Computed values

r2SCAN run on Ca4HfPtO8 (P2/m), -3% biaxial strain parallel to (010) finished: reflectance at 589 nm = 14.79 %, refractive index at 589 nm = 2.250, extinction coefficient at 589 nm = 0.021, refractive index at 193 nm = 2.188, extinction coefficient at 193 nm = 0.749
r2SCAN run on Ta2RuCo3 (R-3m) finished: reflectance at 589 nm = 65.55 %, refractive index at 589 nm = 2.926, extinction coefficient at 589 nm = 4.308, refractive index at 193 nm = 1.316, extinction coefficient at 193 nm = 2.420
PBEsol run on HfTa4W5 (P4/mmm) finished: reflectance at 589 nm = 51.74 %, refractive index at 193 nm = 1.347
PBEsol run on PbCu2SiTe4 (I222) finished: reflectance at 589 nm = 49.09 %, refractive index at 589 nm = 4.354, extinction coefficient at 589 nm = 2.354, refractive index at 193 nm = 1.201, extinction coefficient at 193 nm = 2.068